Simulation summary

We ran r2SCAN, quasi-harmonic to first order on zircon-type TaBO<sub>4</sub> and found that its mean α<sub>L</sub> (r²SCAN, 300–1000 K) is 4.5 ppm/K, its α<sub>V</sub> B<sub>T</sub> (300 K, r²SCAN) is 2.65 MPa/K, its linear thermal expansion coefficient along the a axis at 300 K (r2SCAN) is 3.2 ppm/K, its r2SCAN lattice thermal expansion coefficient (1/b)(db/dT) at 300 K is 3.2 ppm/K and its α<sub>c</sub> (300 K, r²SCAN) is 2.9 ppm/K.